Calculated properties

1. In4Ga2N3As3 (P3m1): DFT-r2SCAN unit cell volume (Z = 1) 239.0 Å³, volume per atom 19.91 Å³
2. ScZr4In (Cmmm): DFT-PBEsol unit-cell volume 264.2 Å³, number of formula units Z 2
3. Y5Si3 (P63/mcm): r2SCANh volume of the conventional unit cell (Z = 2) 395.7 Å³
4. InGa4P2N2Sb (Imm2): PET-OMat-S (machine-learned potential) volume of the conventional unit cell 378.5 Å³, number of atoms in the cell 20, volume per atom 18.93 Å³
5. Li3Ti2O5 (C2/m): DFT-r2SCAN volume of the conventional unit cell 353.2 Å³, number of formula units Z 4, volume per atom 8.830 Å³
6. Ni6InGa (P4/mmm): SevenNet-l3i5 (machine-learned potential) cell volume V 97.67 Å³, number of formula units Z 1
7. HfGe3O8 (C2/m): DFT-PBEsol unit cell volume 243.5 Å³, number of atoms in the cell 24
8. Cs3AuCl2 (I4/mmm): rev-vdW-DF2 volume of the unit cell 533.9 Å³, number of formula units Z 2
9. Be2Sb2O5 (C2/c): DFT-r2SCAN volume of the conventional unit cell 424.8 Å³, number of formula units Z 4
10. Zn8Te7Se (P-42m): r2SCAN+rVV10 volume of the conventional unit cell 437.8 Å³, number of formula units Z 1, volume per atom 27.36 Å³
11. Nb4GeC2Sb (P-6m2): DFT-PBEsol unit cell volume 118.3 Å³, number of formula units Z 1
12. ordered CsTe0.5Se1.5 (Cm): r2SCAN+rVV10 volume of the unit cell (12 atoms) 491.5 Å³